Computed values

* tetragonal Pt₅Pd₂Fe (I4/mmm, No. 139): DFT (r2SCAN) CIELAB lightness L* 88, a* 1, b* 1, chroma C* 1
* hexagonal RuScY (P6̄2m, No. 189): DFT (r2SCAN) CIELAB lightness L* 80, a* -1, b* -1, chroma C* 1
* tetragonal Co₉FeNb₂ (P4/mmm, No. 123): DFT (r2SCAN) CIELAB lightness L* 84, a* 1, b* 1, chroma C* 1
* Sc3RhN (Cmcm): DFT (r2SCAN) CIELAB lightness L* 68, a* 9, b* -2, chroma C* 9
* trigonal Zn₂IrHf₃ (P3̄m1, No. 164): DFT (r2SCAN) CIELAB lightness L* 78, a* 0.00, b* 5, chroma C* 5
* tetragonal SnGa₃Ir₄Y₂ (P4̄m2, No. 115): DFT (r2SCAN) CIELAB lightness L* 78, a* 0.00, b* 2, chroma C* 2
* MoNiPd (Imm2): DFT (r2SCAN) CIELAB lightness L* 83, a* 0.00, b* -4, chroma C* 4
* Y2Pt4ZnSn3 (P-4m2): DFT (r2SCAN) CIELAB lightness L* 71, a* 7, b* 5, chroma C* 9
* Mo3S4 (R-3): DFT (r2SCAN) CIELAB lightness L* 70, a* 1, b* -1, chroma C* 1
* AgGa6Al12 (R-3): DFT (r2SCAN) CIELAB lightness L* 95, a* 0.00, b* 0.00, chroma C* 0.00
* tetragonal Rh₂Y₅Ge (I4/mcm, No. 140): DFT (r2SCAN) CIELAB lightness L* 76, a* 3, b* 0.00, chroma C* 3
* ScHf2Ru4Al (R-3m): DFT (r2SCAN) CIELAB lightness L* 72, a* -4, b* -2, chroma C* 4
* Ti2Ni2Ir2GaAl (P-4m2): DFT (r2SCAN) CIELAB lightness L* 79, a* -3, b* 2, chroma C* 4
* tetragonal Zn₄AuSc₅ (P4/mmm, No. 123): DFT (r2SCAN) CIELAB lightness L* 74, a* 1, b* 4, chroma C* 4
* tetragonal AuRh₂Ru (P4/mmm, No. 123): DFT (r2SCAN) CIELAB lightness L* 90, a* -1, b* 3, chroma C* 3
* cubic PaNiBa₂O₆ (Fm3̄m, No. 225): r2SCAN+U CIELAB lightness L* 34, a* -4, b* -10, chroma C* 11
* hexagonal Zn₃AuPdNiZr₃ (P6̄, No. 174): DFT (r2SCAN) CIELAB lightness L* 81, a* 0.00, b* 4, chroma C* 4
* rhombohedral Sn₄PdRh₂ (R3̄m, No. 166): DFT (r2SCAN) CIELAB lightness L* 76, a* 2, b* -3, chroma C* 4
* Pd4Cu2Au3 (C2/m): DFT (r2SCAN) CIELAB lightness L* 82, a* 1, b* 5, chroma C* 5
* La2Pt3Al4Si2 (Cmmm): DFT (r2SCAN) CIELAB lightness L* 76, a* 4, b* 8, chroma C* 9
* hexagonal Al₃AuMg₂ (P6₃/mmc, No. 194): DFT (r2SCAN) CIELAB lightness L* 89, a* 0.00, b* 1, chroma C* 1
* orthorhombic Au₃Pt₃Mg₂ (Pmmm, No. 47): DFT (r2SCAN) CIELAB lightness L* 83, a* -3, b* 2, chroma C* 3
* HfAgGa2 (P4/mmm): DFT (r2SCAN) CIELAB lightness L* 79, a* -1, b* 0.00, chroma C* 1
* tetragonal Y₄CaSe₅ (I4/m, No. 87): DFT (r2SCAN) CIELAB lightness L* 71, a* 15, b* 64, chroma C* 66
* orthorhombic Cd₂AgTlF₈ (Pmmm, No. 47): DFT (r2SCAN) CIELAB lightness L* 32, a* 1, b* -3, chroma C* 3
* Y2Pd3ZnGe4 (P-4m2): DFT (r2SCAN) CIELAB lightness L* 75, a* 0.00, b* 1, chroma C* 1
* tetragonal Ga₄Ru₅Ti (P4/mmm, No. 123): DFT (r2SCAN) CIELAB lightness L* 71, a* -4, b* -6, chroma C* 7
* monoclinic Ni₂F₅ (C2/m, No. 12): r2SCAN+U CIELAB lightness L* 46, a* 12, b* 27, chroma C* 29
* La6In5Ga (Cmmm): DFT (r2SCAN) CIELAB lightness L* 83, a* -5, b* 2, chroma C* 5
* hexagonal ReTiSi (P6̄2m, No. 189): DFT (r2SCAN) CIELAB lightness L* 81, a* -1, b* 3, chroma C* 3
* rhombohedral PtNi₃Sc₄ (R3̄m, No. 166): DFT (r2SCAN) CIELAB lightness L* 66, a* 8, b* 1, chroma C* 8
* cubic Au₃Y (Pm3̄n, No. 223): DFT (r2SCAN) CIELAB lightness L* 78, a* 3, b* 0.00, chroma C* 3